Calculated properties

Calculations on holes in the valence band of tetragonal InTlTe₂ (space group I4/mcm) with r²SCAN with spin–orbit coupling (remark: The undoped crystal's own electrons and holes change the coefficient by 10 μV/K or more up to 10¹⁸ per cm³ at 600 K and up to 10¹⁹ at 900 K, and the second set's often at heavier doping and lower temperature too. Those values hang on the gap, and on giving electrons and holes the same relaxation time. r2SCAN usually makes a gap too narrow. HSE06 gives these bands a gap of 0.84 eV) yield a Seebeck coefficient at 600 K and a carrier concentration of 1e+18 cm⁻³ of 485 μV/K, a Seebeck coefficient at 600 K and a carrier concentration of 1e+19 cm⁻³ of 302 μV/K, a Seebeck coefficient at 600 K and a carrier concentration of 1e+20 cm⁻³ of 130 μV/K and a Seebeck coefficient at 600 K and a carrier concentration of 1e+21 cm⁻³ of 61 μV/K.
With r²SCAN with spin–orbit coupling, we obtain for n-type conduction in InAl₃B₄O₁₂ (space group R32) a Seebeck coefficient at 600 K and a carrier concentration of 1e+18 cm⁻³ of -513 μV/K, a Seebeck coefficient at 600 K and a carrier concentration of 1e+19 cm⁻³ of -317 μV/K, a Seebeck coefficient at 600 K and a carrier concentration of 1e+20 cm⁻³ of -140 μV/K and a Seebeck coefficient at 600 K and a carrier concentration of 1e+21 cm⁻³ of -37 μV/K.
With r²SCAN with spin–orbit coupling, we obtain for electrons in Bi3InSe6 (space group R3m) (remark: The undoped crystal's own electrons and holes change the coefficient by 10 μV/K or more up to 10¹⁹ per cm³ at 600 K and up to 10¹⁹ at 900 K, and the second set's often at heavier doping and lower temperature too. Those values hang on the gap, and on giving electrons and holes the same relaxation time. r2SCAN usually makes a gap too narrow. HSE06 gives these bands a gap of 0.29 eV) a Seebeck coefficient at 600 K and a carrier concentration of 1e+18 cm⁻³ of -168 μV/K, a Seebeck coefficient at 600 K and a carrier concentration of 1e+19 cm⁻³ of -192 μV/K and a Seebeck coefficient at 600 K and a carrier concentration of 1e+20 cm⁻³ of -60 μV/K.
With r²SCAN with spin–orbit coupling, we obtain for electrons in Nb2Rh2GaSb (space group I-42d) (remark: The undoped crystal's own electrons and holes change the coefficient by 10 μV/K or more up to 10¹⁸ per cm³ at 600 K and up to 10¹⁹ at 900 K, and the second set's often at heavier doping and lower temperature too. Those values hang on the gap, and on giving electrons and holes the same relaxation time. HSE06 gives these bands a gap of 0.91 eV) a Seebeck coefficient at 600 K and a carrier concentration of 1e+18 cm⁻³ of -464 μV/K, a Seebeck coefficient at 600 K and a carrier concentration of 1e+19 cm⁻³ of -338 μV/K, a Seebeck coefficient at 600 K and a carrier concentration of 1e+20 cm⁻³ of -163 μV/K and a Seebeck coefficient at 600 K and a carrier concentration of 1e+21 cm⁻³ of -46 μV/K.
With r²SCAN with spin–orbit coupling, we obtain for n-type conduction in GaScO₃ (space group R3̄) a Seebeck coefficient at 600 K and a carrier concentration of 1e+18 cm⁻³ of -834 μV/K, a Seebeck coefficient at 600 K and a carrier concentration of 1e+19 cm⁻³ of -636 μV/K, a Seebeck coefficient at 600 K and a carrier concentration of 1e+20 cm⁻³ of -437 μV/K and a Seebeck coefficient at 600 K and a carrier concentration of 1e+21 cm⁻³ of -238 μV/K.
With HSE06 with spin–orbit coupling, we obtain for n-type conduction in Sr₂BaSi₃O₉ (space group P1̄) a Seebeck coefficient at 600 K and a carrier concentration of 1e+18 cm⁻³ of -479 μV/K, a Seebeck coefficient at 600 K and a carrier concentration of 1e+19 cm⁻³ of -284 μV/K and a Seebeck coefficient at 600 K and a carrier concentration of 1e+20 cm⁻³ of -113 μV/K.
Calculations on n-type conduction in MgKP (space group P4/nmm) with HSE06 with spin–orbit coupling yield a Seebeck coefficient at 600 K and a carrier concentration of 1e+18 cm⁻³ of -393 μV/K, a Seebeck coefficient at 600 K and a carrier concentration of 1e+19 cm⁻³ of -205 μV/K and a Seebeck coefficient at 600 K and a carrier concentration of 1e+20 cm⁻³ of -78 μV/K.
With r²SCAN with spin–orbit coupling, we obtain for n-type conduction in BiGeF₅ (space group P1) a Seebeck coefficient at 600 K and a carrier concentration of 1e+18 cm⁻³ of -704 μV/K, a Seebeck coefficient at 600 K and a carrier concentration of 1e+19 cm⁻³ of -506 μV/K, a Seebeck coefficient at 600 K and a carrier concentration of 1e+20 cm⁻³ of -309 μV/K and a Seebeck coefficient at 600 K and a carrier concentration of 1e+21 cm⁻³ of -118 μV/K.
With r²SCAN+U with spin–orbit coupling, we obtain for n-type conduction in Mo₃Mg₂O₈ (space group P6₃mc) (remark: The electrons are so heavy that they may hop rather than move in bands, which the calculation assumes) a Seebeck coefficient at 600 K and a carrier concentration of 1e+18 cm⁻³ of -828 μV/K, a Seebeck coefficient at 600 K and a carrier concentration of 1e+19 cm⁻³ of -629 μV/K, a Seebeck coefficient at 600 K and a carrier concentration of 1e+20 cm⁻³ of -430 μV/K and a Seebeck coefficient at 600 K and a carrier concentration of 1e+21 cm⁻³ of -229 μV/K.
With r²SCAN with spin–orbit coupling, we obtain for holes in the valence band of Ca₃GeO (space group Pnma) (remark: The undoped crystal's own electrons and holes change the coefficient by 10 μV/K or more up to 10¹⁸ per cm³ at 600 K and up to 10¹⁹ at 900 K, and the second set's often at heavier doping and lower temperature too. Those values hang on the gap, and on giving electrons and holes the same relaxation time. r2SCAN usually makes a gap too narrow. HSE06 gives these bands a gap of 0.65 eV) a Seebeck coefficient at 600 K and a carrier concentration of 1e+18 cm⁻³ of 347 μV/K, a Seebeck coefficient at 600 K and a carrier concentration of 1e+19 cm⁻³ of 277 μV/K, a Seebeck coefficient at 600 K and a carrier concentration of 1e+20 cm⁻³ of 134 μV/K and a Seebeck coefficient at 600 K and a carrier concentration of 1e+21 cm⁻³ of 51 μV/K.
With r²SCAN with spin–orbit coupling, we obtain for n-type conduction in chalcopyrite-type LiPN₂ a Seebeck coefficient at 600 K and a carrier concentration of 1e+18 cm⁻³ of -480 μV/K, a Seebeck coefficient at 600 K and a carrier concentration of 1e+19 cm⁻³ of -285 μV/K and a Seebeck coefficient at 600 K and a carrier concentration of 1e+20 cm⁻³ of -114 μV/K.
With r²SCAN with spin–orbit coupling, we obtain for n-type conduction in CdGeN₂ (space group Pna2₁) a Seebeck coefficient at 600 K and a carrier concentration of 1e+18 cm⁻³ of -348 μV/K, a Seebeck coefficient at 600 K and a carrier concentration of 1e+19 cm⁻³ of -166 μV/K and a Seebeck coefficient at 600 K and a carrier concentration of 1e+20 cm⁻³ of -52 μV/K.